DFT results

[PET-OMAD-S+D3(BJ) (machine-learned potential)] Sb2S3 [#12] (remark: doubtful: it relaxed to a cell whose proportions differ from the given one's by over 8%): unit cell volume = 436.1 Å³, number of formula units Z = 4, volume per atom = 21.81 Å³
[r2SCAN] RuCo3Sc4 [#123]: unit cell volume (8 atoms) = 126.1 Å³
[r2SCAN] MgCuOF2 [#1]: unit cell volume (Z = 2) = 112.1 Å³
[MACE-MPA-0 (machine-learned potential)] BN [P-6m2]: unit cell volume = 11.52 Å³, number of atoms in the cell = 2, volume per atom = 5.758 Å³
[MACE-MPA-0 (machine-learned potential)] CoCrMn3Ge3 [#182]: unit cell volume (16 atoms) = 216.6 Å³
[rigid-ion Morse (force field)] SnZr3O8 [#71]: unit cell volume (24 atoms) = 302.4 Å³
[MACE-MPA-0 (machine-learned potential)] InSc3N4 [#221]: unit cell volume (8 atoms) = 94.53 Å³
[EAM (force field)] Pt4Ag [R-3m]: unit cell volume (hexagonal axes, 15 atoms) = 228.4 Å³
[r2SCAN] β-CuRbC2: unit cell volume (4 atoms) = 99.64 Å³
[PBE+D3(BJ)] cubic PbCsBr3: unit cell volume (5 atoms) = 210.0 Å³
[HSE06] ScAlO3 [R-3]: unit cell volume (hexagonal axes) = 299.7 Å³, number of atoms in the cell = 30
[MACE-MPA-0 (machine-learned potential)] Ca3Mn2CoRu3Sb6 [F222]: unit cell volume (Z = 4) = 1282 Å³
[rev-vdW-DF2] ZrHfSe2Te2 [#164]: unit cell volume = 163.9 Å³, number of atoms in the cell = 6
[r2SCAN] TaVGe [#139]: unit cell volume (12 atoms) = 194.2 Å³
[LDA] GaAgSbCl [#160]: unit cell volume (hexagonal axes, 12 atoms) = 317.8 Å³
[PBE+D3(BJ)] SiS2-type BeI2: unit cell volume (Z = 4) = 398.3 Å³, volume per atom = 33.19 Å³
[MACE-MPA-0 (machine-learned potential)] AlNb4VN6 [P3m1]: unit cell volume = 122.2 Å³, number of formula units Z = 1
[PBEsol] InB2N3 [#156]: unit cell volume (12 atoms) = 103.9 Å³
[PBE+D3] Si2As2O [#36]: unit cell volume = 401.0 Å³, number of formula units Z = 4, volume per atom = 20.05 Å³
[vdW-DF3-opt1] Rh5Mg [#189]: unit cell volume (6 atoms) = 84.27 Å³, volume per atom = 14.05 Å³
[r2SCAN] Hg5MgCa4 [#123]: unit cell volume (10 atoms) = 252.5 Å³, volume per atom = 25.25 Å³
[LDA] rhombohedral GeSe: unit cell volume (hexagonal axes, Z = 3) = 127.7 Å³, volume per atom = 21.29 Å³
[r2SCAN] CuAu-ordered InGaP2 [P-4m2]: unit cell volume = 91.47 Å³, number of formula units Z = 1
[PBEsol] BiCaSr [#139]: unit cell volume (12 atoms) = 418.7 Å³